Calculated properties

Q: What does PBEsol give for neutral Va_{Si} (14-fold site) in tetragonal HfMoSi₄ in P4/mmm (24-atom simulation cell)?
A: The density of states within about 0.4 eV of the Fermi level is 0.440 states/eV per atom.

Q: What does LDA+U give for CuInSbS4 in Imma?
A: The density of states within about 0.4 eV of the Fermi level is 0.282 states/eV per atom.

Q: What does PBEsol+SOC give for trigonal Zr₂C in P-3m1?
A: The density of states within about 0.4 eV of the Fermi level is 0.849 states/eV per atom.

Task: estimate the PBEsol result for tetragonal Ba₁₀CaLa in I4/mmm.
Answer: density of states within about 0.4 eV of the Fermi level 1.506 states/eV per atom

Q: What does r2SCAN give for tetragonal Y₃Ru₂In in P4/mmm?
A: The density of states within about 0.4 eV of the Fermi level is 0.492 states/eV per atom.

Q: What does HSE06 give for rhombohedral Ir₈SiO₁₅ in R3 (pair in the close arrangement)?
A: The density of states within about 0.4 eV of the Fermi level is 0.443 states/eV per atom.

Q: What does TASK give for Ga3B3As4Bi2 in P3m1?
A: The density of states within about 0.4 eV of the Fermi level is 0.180 states/eV per atom.

Q: What does MS1 give for PdIn in Pm-3m?
A: The density of states within about 0.4 eV of the Fermi level is 0.323 states/eV per atom.

Task: estimate the HSE06 result for Mo_{W} in cubic V₆WGe in Pm-3 (1/4 substitution).
Answer: density of states within about 0.4 eV of the Fermi level 0.583 states/eV per atom

Q: What does r2SCAN give for Nb2MoReSe8 in P3m1?
A: The density of states within about 0.4 eV of the Fermi level is 0.507 states/eV per atom.

Task: estimate the rev-vdW-DF2 result for TiSn3TeS7 in Pm.
Answer: density of states within about 0.4 eV of the Fermi level 0.176 states/eV per atom

Task: estimate the LDA result for tetragonal HfV₂WN₂ in P4mm.
Answer: density of states within about 0.4 eV of the Fermi level 0.556 states/eV per atom

Q: What does SCAN+rVV10 give for InGa2 in I41/amd?
A: The density of states within about 0.4 eV of the Fermi level is 0.409 states/eV per atom.

Task: estimate the LDA result for hexagonal V₄ZnC₂S in P-6m2.
Answer: density of states within about 0.4 eV of the Fermi level 0.627 states/eV per atom

Q: What does PBEsol give for Fe_{Co} (next to 6 Co, 3 Cu and 5 Ti) in rhombohedral Ti₃Co₄Cu in R-3m (1/16 substitution)?
A: The density of states within about 0.4 eV of the Fermi level is 0.735 states/eV per atom.

Q: What does PBEsol give for monoclinic Ir₂Si₃Ge in Pm?
A: The density of states within about 0.4 eV of the Fermi level is 0.352 states/eV per atom, the shear modulus (Hill average) is 79.92 GPa, the Young's modulus (Hill average) is 208.1 GPa, the highest zone-centre vibration of the computed cell is 454.6 cm⁻¹, the energy of mixing from IrGe2 and IrSi2 in the Pnnm structure is -2.781 meV/atom and the Poisson's ratio (Hill average) is 0.302.

Q: What does HSE06 give for triclinic Mg₂Au₉ in P-1?
A: The density of states within about 0.4 eV of the Fermi level is 0.230 states/eV per atom.

Task: estimate the TM result for Zn substituting for Mg in Mg2ScPd2 in P-3m1 (1 in 12).
Answer: density of states within about 0.4 eV of the Fermi level 0.553 states/eV per atom

Q: What does r2SCAN give for Ga substituting for Al in YRu3AlSn in P-6m2 (1 in 6)?
A: The density of states within about 0.4 eV of the Fermi level is 1.076 states/eV per atom.

Q: What does r2SCAN give for Ta4Al3GaB4 in Cm?
A: The density of states within about 0.4 eV of the Fermi level is 0.322 states/eV per atom, the highest zone-centre vibration of the computed cell is 803.7 cm⁻¹ and the energy of mixing from TaAlB and TaGaB in the Cmcm structure is -0.298 meV/atom.

Task: estimate the HISS result for RhCo3Ni2Ga6 in I4/mmm (on the lattice of RhCo3Ni2Al6).
Answer: density of states within about 0.4 eV of the Fermi level 0.197 states/eV per atom and spin polarisation near the Fermi level 1.01 %

Q: What does r2SCAN give for orthorhombic YPtSi in Pnma?
A: The density of states within about 0.4 eV of the Fermi level is 0.369 states/eV per atom.

Q: What does r2SCAN give for tetragonal WAlO₄ in P-42₁m?
A: The density of states within about 0.4 eV of the Fermi level is 0.564 states/eV per atom and the energy relative to the Cmmm order is 102.9 meV/atom.

Q: What does AM05 give for orthorhombic TiAlNb₂O₈ in C222?
A: The density of states within about 0.4 eV of the Fermi level is 0.527 states/eV per atom.

Q: What does BEEF-vdW give for neutral Inᵢ in trigonal Y₃IrPtAgIn₃ in P3 (27-atom simulation cell)?
A: The density of states within about 0.4 eV of the Fermi level is 0.507 states/eV per atom.

Task: estimate the PBEsol+SOC result for tetragonal CeAu₄Zn₂ in I4/mmm.
Answer: density of states within about 0.4 eV of the Fermi level 1.362 states/eV per atom, largest spin moment on one atom 0.363 μB and largest orbital moment on one atom, in size 0.363 μB

Task: estimate the BEEF-vdW result for tetragonal ZrTi₄Co in P4/mmm.
Answer: density of states within about 0.4 eV of the Fermi level 1.176 states/eV per atom and largest spin moment on one atom 0.000 μB

Q: What does rMS-RPBEl give for Ti substituting for Hf in HfPd3 in Pm-3m (1 in 8) (remark: doubtful: the average over energy may be far from the value at the Fermi level itself, and can even change the other way)?
A: The density of states within about 0.4 eV of the Fermi level is 0.327 states/eV per atom.

Task: estimate the r2SCAN result for neutral Ge_{Sb} in rhombohedral Au₂GeSb in R-3m (28-atom simulation cell).
Answer: density of states within about 0.4 eV of the Fermi level 0.442 states/eV per atom

Q: What does HSE06 give for neutral Bi_{As} (5-fold site) in tetragonal Ba₂Ag₄BiAs₃ in P-4m2 (30-atom simulation cell)?
A: The density of states within about 0.4 eV of the Fermi level is 0.234 states/eV per atom.

Task: estimate the LDA result for In_{Sn} (site 2 of 2) in trigonal Sn₃Ge₂Se₁₀ in P-3m1 (1/9 substitution).
Answer: density of states within about 0.4 eV of the Fermi level 0.406 states/eV per atom

Task: estimate the HISS result for P_{B} in hexagonal AlB₂ in P6/mmm (1/48 substitution).
Answer: density of states within about 0.4 eV of the Fermi level 0.115 states/eV per atom